{"compound": "Au", "method": "PBE+D3(BJ)", "unit-cell volume (4 atoms) [Å³]": 68.95, "volume per atom [Å³]": 17.24}
{"compound": "cubic InAg2Ho", "space_group": "#225", "method": "r²SCAN", "unit cell volume (16 atoms) [Å³]": 330.9}
{"compound": "TaNbN2", "space_group": "Cm", "method": "PBE", "unit cell volume [Å³]": 350.0, "number of formula units Z": 8}
{"compound": "monoclinic SnSiO4", "space_group": "#5", "method": "LDA", "cell volume (24 atoms) [Å³]": 399.4}
{"compound": "hexagonal ReB2", "space_group": "#194", "method": "HSE06", "unit-cell volume [Å³]": 105.4, "number of formula units Z": 4}
{"compound": "tetragonal V2BiInO8", "space_group": "#82", "method": "PBEsol", "unit cell volume [Å³]": 282.0, "number of formula units Z": 2}
{"compound": "orthorhombic Cu3TeF8", "space_group": "#21", "method": "r²SCAN", "unit-cell volume (Z = 2) [Å³]": 360.0}
{"compound": "plattnerite (PbO2)", "method": "r²SCAN", "unit cell volume (Z = 2) [Å³]": 84.96}
{"compound": "cubic MnFe", "space_group": "#221", "method": "r²SCAN", "remark": "doubtful", "unit cell volume [Å³]": 23.50, "number of formula units Z": 1}
{"compound": "C40 TaGe2", "method": "PBE", "volume of the unit cell [Å³]": 147.6, "number of formula units Z": 3}
{"compound": "Cd5S3Se2", "space_group": "Immm", "method": "PET-OMat-S (machine-learned potential)", "volume of the unit cell [Å³]": 439.8, "number of formula units Z": 2}
{"compound": "hexagonal SnIn2Ni3", "space_group": "#191", "method": "SCAN+rVV10", "unit cell volume (Z = 1) [Å³]": 99.77}
{"compound": "rhombohedral HgNa2Rb2P2", "space_group": "#166", "method": "PET-MAD-S 1.6+D3(BJ) (machine-learned potential)", "unit cell volume (hexagonal axes, Z = 3) [Å³]": 677.8}
{"compound": "tetragonal GaMn5Si", "space_group": "#129", "method": "r²SCAN", "unit cell volume [Å³]": 188.9, "number of atoms in the cell": 14}
{"compound": "B2 AlCo", "space_group": "#221", "method": "r²SCAN+rVV10", "volume of the conventional unit cell [Å³]": 22.60, "number of atoms in the cell": 2}
{"compound": "hexagonal Hf2CsGeTe2", "space_group": "#194", "method": "r²SCAN+rVV10", "unit cell volume [Å³]": 338.2, "number of atoms in the cell": 12}
{"compound": "orthorhombic Al2MgSiN4", "space_group": "#36", "method": "r²SCAN+rVV10", "volume of the conventional unit cell [Å³]": 333.4, "number of atoms in the cell": 32}
{"compound": "tetragonal IrCaSi3", "space_group": "#107", "method": "r²SCAN", "cell volume (10 atoms) [Å³]": 173.0}
{"compound": "hexagonal Zn7Li", "space_group": "#187", "method": "PBEsol", "volume of the unit cell [Å³]": 111.7, "number of atoms in the cell": 8, "volume per atom [Å³]": 13.96}
{"compound": "monoclinic Al3Tl2K2F13", "space_group": "#10", "method": "r²SCAN+rVV10", "volume of the unit cell (20 atoms) [Å³]": 279.2}
{"compound": "tetragonal HgGd2", "space_group": "#139", "method": "r²SCAN", "unit cell volume [Å³]": 171.4, "number of formula units Z": 2}
{"compound": "hexagonal Mo2TaC3", "space_group": "#187", "method": "PET-OMat-S (machine-learned potential)", "cell volume [Å³]": 129.4, "number of formula units Z": 2}
{"compound": "HfTiSi4", "space_group": "Pm", "method": "PBEsol", "conventional cell volume [Å³]": 89.57, "number of formula units Z": 1}
{"compound": "YMnGe", "space_group": "P4/nmm", "method": "r²SCAN", "unit cell volume [Å³]": 120.2, "number of formula units Z": 2}
{"compound": "LaCr2SiGeC", "space_group": "P4mm", "method": "HSE06", "cell volume (6 atoms) [Å³]": 93.20, "volume per atom [Å³]": 15.53}
{"compound": "rhombohedral Hf3O", "space_group": "#167", "method": "r²SCAN", "unit cell volume (hexagonal axes, 24 atoms) [Å³]": 411.4}
{"compound": "ScBN2", "space_group": "Pmmn", "method": "rev-vdW-DF2", "unit-cell volume (8 atoms) [Å³]": 76.72, "volume per atom [Å³]": 9.590}
{"compound": "L12 NiPt3", "space_group": "#221", "method": "SCAN", "volume of the unit cell [Å³]": 55.21, "number of atoms in the cell": 4}
{"compound": "tetragonal Zn3CdPd2Rh2", "space_group": "#123", "method": "r²SCAN", "cell volume V [Å³]": 114.7, "number of formula units Z": 1}
{"compound": "ScRh6C2Te2", "space_group": "Pm", "method": "PBEsol", "cell volume [Å³]": 165.6, "number of atoms in the cell": 11}
{"compound": "orthorhombic Al2GeO5", "space_group": "#62", "method": "r²SCAN", "unit-cell volume (32 atoms) [Å³]": 351.4}
{"compound": "monoclinic BiBaO3", "space_group": "#12", "method": "r²SCAN", "volume of the conventional unit cell [Å³]": 332.4, "number of atoms in the cell": 20, "volume per atom [Å³]": 16.62}